InMnS7Y3 (P6_3), 600 K by r2SCAN meta-GGA => upper cut-off frequency enclosing 50% of the integrated spectral thermal conductivity κ(ω) for 100 nm grains 38 cm-1, upper cut-off frequency enclosing 90% of the integrated spectral thermal conductivity κ(ω) for 100 nm grains 125 cm-1
CaSSeSr (R3m), 300 K by r2SCAN+rVV10 => upper cut-off frequency enclosing 50% of the integrated spectral thermal conductivity κ(ω) for 100 nm grains 82 cm-1, upper cut-off frequency enclosing 90% of the integrated spectral thermal conductivity κ(ω) for 100 nm grains 152 cm-1
LaScTe3 (Pnma), 600 K by r2SCAN+rVV10 => upper cut-off frequency enclosing 50% of the integrated spectral thermal conductivity κ(ω) for 100 nm grains 38 cm-1, upper cut-off frequency enclosing 90% of the integrated spectral thermal conductivity κ(ω) for 100 nm grains 129 cm-1
Sr3BiN (Pm-3m), at 300 K by r2SCAN+rVV10 => upper cut-off frequency enclosing 50% of the integrated spectral thermal conductivity κ(ω) for 100 nm grains 75 cm-1, upper cut-off frequency enclosing 90% of the integrated spectral thermal conductivity κ(ω) for 100 nm grains 293 cm-1
O4SbV (P2_1/c), 600 K by r2SCAN meta-GGA => upper cut-off frequency enclosing 50% of the integrated spectral thermal conductivity κ(ω) for 100 nm grains 120 cm-1, upper cut-off frequency enclosing 90% of the integrated spectral thermal conductivity κ(ω) for 100 nm grains 321 cm-1
BiCo3MgO8 (R-3m), 300 K by r2SCAN+U => upper cut-off frequency enclosing 50% of the integrated spectral thermal conductivity κ(ω) for 100 nm grains 132 cm-1, upper cut-off frequency enclosing 90% of the integrated spectral thermal conductivity κ(ω) for 100 nm grains 287 cm-1
Gd2Ge2O7 (P4_12_12), 300 K by r2SCAN meta-GGA => upper cut-off frequency enclosing 50% of the integrated spectral thermal conductivity κ(ω) for 100 nm grains 60 cm-1, upper cut-off frequency enclosing 90% of the integrated spectral thermal conductivity κ(ω) for 100 nm grains 124 cm-1
Br4S9V4 (P4/nmm), 300 K by r2SCAN+rVV10 => upper cut-off frequency enclosing 50% of the integrated spectral thermal conductivity κ(ω) for 100 nm grains 41 cm-1, upper cut-off frequency enclosing 90% of the integrated spectral thermal conductivity κ(ω) for 100 nm grains 104 cm-1
AgGaSe4Si (I-4), 300 K by r2SCAN+rVV10 => upper cut-off frequency enclosing 50% of the integrated spectral thermal conductivity κ(ω) for 100 nm grains 35 cm-1, upper cut-off frequency enclosing 90% of the integrated spectral thermal conductivity κ(ω) for 100 nm grains 110 cm-1
Al2Se3 (Cc), 600 K by r2SCAN+rVV10 => upper cut-off frequency enclosing 50% of the integrated spectral thermal conductivity κ(ω) for 100 nm grains 50 cm-1, upper cut-off frequency enclosing 90% of the integrated spectral thermal conductivity κ(ω) for 100 nm grains 120 cm-1
Ca2YW2O8(AsO4) (I41/a), at 300 K by r2SCAN meta-GGA => upper cut-off frequency enclosing 50% of the integrated spectral thermal conductivity κ(ω) for 100 nm grains 66 cm-1, upper cut-off frequency enclosing 90% of the integrated spectral thermal conductivity κ(ω) for 100 nm grains 276 cm-1
PbFeP2O7 (P21/c), at 300 K by r2SCAN+U => upper cut-off frequency enclosing 50% of the integrated spectral thermal conductivity κ(ω) for 100 nm grains 46 cm-1, upper cut-off frequency enclosing 90% of the integrated spectral thermal conductivity κ(ω) for 100 nm grains 233 cm-1
CuAl3As2Se2 (P-4m2), at 600 K by r2SCAN meta-GGA => upper cut-off frequency enclosing 50% of the integrated spectral thermal conductivity κ(ω) for 100 nm grains 79 cm-1, upper cut-off frequency enclosing 90% of the integrated spectral thermal conductivity κ(ω) for 100 nm grains 140 cm-1
RbLu(SO4)2 (P2/c), at 600 K by r2SCAN meta-GGA => upper cut-off frequency enclosing 50% of the integrated spectral thermal conductivity κ(ω) for 100 nm grains 49 cm-1
AlO4V (Cmcm), 300 K by r2SCAN meta-GGA => upper cut-off frequency enclosing 50% of the integrated spectral thermal conductivity κ(ω) for 100 nm grains 150 cm-1, upper cut-off frequency enclosing 90% of the integrated spectral thermal conductivity κ(ω) for 100 nm grains 344 cm-1
F6MnZr (R-3), 300 K by r2SCAN+U => upper cut-off frequency enclosing 50% of the integrated spectral thermal conductivity κ(ω) for 100 nm grains 69 cm-1, upper cut-off frequency enclosing 90% of the integrated spectral thermal conductivity κ(ω) for 100 nm grains 256 cm-1
LaNOSr (R3m), 300 K by r2SCAN meta-GGA => upper cut-off frequency enclosing 50% of the integrated spectral thermal conductivity κ(ω) for 100 nm grains 93 cm-1, upper cut-off frequency enclosing 90% of the integrated spectral thermal conductivity κ(ω) for 100 nm grains 194 cm-1
Cu2GaLaO7Sr2 (Ima2), 600 K by r2SCAN meta-GGA => upper cut-off frequency enclosing 50% of the integrated spectral thermal conductivity κ(ω) for 100 nm grains 71 cm-1, upper cut-off frequency enclosing 90% of the integrated spectral thermal conductivity κ(ω) for 100 nm grains 441 cm-1
AsSc3Te3 (P6_3/m), 300 K by r2SCAN+rVV10 => upper cut-off frequency enclosing 50% of the integrated spectral thermal conductivity κ(ω) for 100 nm grains 51 cm-1, upper cut-off frequency enclosing 90% of the integrated spectral thermal conductivity κ(ω) for 100 nm grains 142 cm-1
Cs2NaGaF6 (R-3m), at 300 K by r2SCAN meta-GGA => upper cut-off frequency enclosing 50% of the integrated spectral thermal conductivity κ(ω) for 100 nm grains 38 cm-1, upper cut-off frequency enclosing 90% of the integrated spectral thermal conductivity κ(ω) for 100 nm grains 98 cm-1
Sr3MnAs3 (Pnma), at 300 K by r2SCAN+rVV10 => upper cut-off frequency enclosing 50% of the integrated spectral thermal conductivity κ(ω) for 100 nm grains 50 cm-1, upper cut-off frequency enclosing 90% of the integrated spectral thermal conductivity κ(ω) for 100 nm grains 104 cm-1
SrAl2C2 (P-3m1), at 600 K by r2SCAN meta-GGA => upper cut-off frequency enclosing 50% of the integrated spectral thermal conductivity κ(ω) for 100 nm grains 157 cm-1, upper cut-off frequency enclosing 90% of the integrated spectral thermal conductivity κ(ω) for 100 nm grains 381 cm-1
Cl3O7Pr3Si2 (P2_1), 300 K by r2SCAN meta-GGA => upper cut-off frequency enclosing 50% of the integrated spectral thermal conductivity κ(ω) for 100 nm grains 47 cm-1, upper cut-off frequency enclosing 90% of the integrated spectral thermal conductivity κ(ω) for 100 nm grains 225 cm-1
FeK2Li3O4 (P2_1/c), 300 K by r2SCAN+U => upper cut-off frequency enclosing 50% of the integrated spectral thermal conductivity κ(ω) for 100 nm grains 63 cm-1, upper cut-off frequency enclosing 90% of the integrated spectral thermal conductivity κ(ω) for 100 nm grains 157 cm-1